Calculations on ErAu3 in Pmmn with r2SCAN meta-GGA yield a CIELAB lightness of 82, an a* (CIELAB colour) of 0.00, a yellowness (b*) of 12 and a C* (CIELAB color) of 12. Calculations on BaYPd2Al4 in Amm2 with r2SCAN meta-GGA yield an Al 3p orbital occupancy per atom of 2.4 and an occupied Al 3p band center relative to the Fermi level of -2.71 eV. With r²SCAN+D3(BJ), we obtain for delta-GaSe in P63mc (+2% uniaxial strain along [11-20], other dimensions held) a lowest zone-centre optic mode frequency (negative when imaginary) of 11.64 cm⁻¹. With r²SCAN+rVV10, we obtain for Ag3Au3Ta2Te8 in R3m (temperature: 300) a lattice thermal conductivity along [001] at 300 K obtained by solving the BTE with r2SCAN force constants of 1.48 W m⁻¹ K⁻¹. With r²SCAN+rVV10, for the best-conducting or the mean polarisation, we obtain for Ta2Ge in Pnma (remark: above a zero of ε1 at 0.74 eV that is too damped to count) a first plasmon energy Ep (best-conducting or mean polarisation) of 20.64 eV. With r2SCAN meta-GGA, we obtain for 121Sb Mössbauer spectroscopy of Sc6Pd5Sb in Cmmm a δIS (Sb, rel. to InSb) of 0.99 mm/s, a quadrupolar coupling constant at the Sb nucleus of -0.95 mm/s, a Vzz(Sb) of 2.17 ×10²¹ V/m² and an EFG asymmetry parameter η at the Sb site of 0.95. With r2SCAN meta-GGA, we obtain for monocalcium silicate in P21/m a static k value of 8. Measurements on CaSiO3 (wollastonite, P-1) find a static permittivity of 6.6. Calculations on FeNbTe5 in P21/m with r²SCAN+rVV10 yield a highest spin moment in any atom-centred sphere of 3.16 μ_B. With r²SCAN with HSE06 band edges, we obtain for N_{Se} in Cu2AlBSe4 in I-4 an ε(0/−1) − Ev of 0.10 eV and an Ec − ε(0/−1) of 2.54 eV. With r2SCAN meta-GGA, we obtain for MgGa2SnN4 in I-42m a shear modulus G of 84 GPa and a modulus of elasticity of 215 GPa. Calculations on Sc5Rh6Cu in Immm with r2SCAN meta-GGA yield a ρ × λ (worst axis) of 19.7 ×10⁻¹⁶ Ω m². With PBE0, we obtain for the N_{O}-Vac_{O} complex in cubic scandium(III) oxide in Ia-3 (remark: N_O–v_O(+6) may not be converged) a pair binding energy (N_{O}^{••••} + Vac_{O}^{••} ⇌ (N_{O}-Vac_{O})^{••••••}, energy cost of separating the pair) of -1.53 eV. Calculations on K2ThW3O12 in R-3m with HSE06 hybrid DFT yield a theoretical VBM–CBM gap of 3.7 eV. Calculations on interstitial H in BiSc(BO3)2 in R-3 (in the growth that favours it most) with r²SCAN with HSE06 band edges yield a formation energy for EF in the middle of the band gap of 1.26 eV. Calculations on Ag3Sc3SnSe8 in R-3m with r2SCAN meta-GGA yield a Se 4p orbital occupancy per atom of 4.8 and an occupied Se 4p band center relative to the Fermi level of -2.62 eV. Calculations on Tl2Pt(CN)4 in P21/c with r²SCAN shifted to the HSE06 gap yield a long-wavelength limit of the optical refractive index n∞ of 2.03, a high-frequency dielectric constant ε∞ of 4.10, an index of refraction n for 589 nm light of 2.12, a Δn(λ → ∞) of 0.056, a double refraction for 589 nm light of 0.104 and an Abbe number (νd) of 13.